Calculated properties

Y7LaO12(0 1 1) slab (I212121, #24), terminated by Y over O, from the bulk band edges
functional: r²SCAN
surface electron affinity: 0.7 eV

RhAsO4(1 0 0) slab (I41md, #109), terminated by O over RhAsO2, from the bulk band edges
functional: HSE
surface electron affinity: 6.1 eV